| crystal | space group | theory | remark | result |
|---|---|---|---|---|
| stannite-type InMn2CuSe4 | I-42m | AM05 | - | magnetic moment per formula unit 0.00 μB |
| IrFeO2 | R-3m | r2SCAN+U | - | magnetic moment 4.31 μB per formula unit |
| Ti2Cl3I2Br | Pm | PBE+D3(BJ) | - | magnetic moment 0.09 μB per formula unit |
| TaBSe | R-3m | r2SCAN+rVV10 | - | total spin moment 0.00 μB/formula unit |
| Sc16PbGe15O56 | R-3m | DFT-r2SCAN | - | magnetic moment 0.00 μB per formula unit |
| WCl4 | C2 | r2SCAN+U+rVV10 | - | magnetic moment per formula unit 0.00 μB |
| Sn2ZnY | P4/nmm | DFT-r2SCAN | - | magnetic moment 0.00 μB/formula unit |
| U3Pb8Te5O32 | P-1 | DFT-HSE06 | - | total magnetic moment 0.00 μB/formula unit |
| MoLiNaO4 | Imma | DFT-PBEsol | - | net magnetic moment 0.00 μB per formula unit |
| Ti3VS4Te4 | P3m1 | rVV10 | another spin order may be lower | magnetic moment per formula unit 0.88 μB |
| Au4MnCu | P2/m | DFT (LDA) | another spin order may be lower | total spin moment per formula unit 4.16 μB |
| Bi2CaO4 | I4/mmm | DFT-r2SCAN | - | net magnetic moment 0.00 μB per formula unit |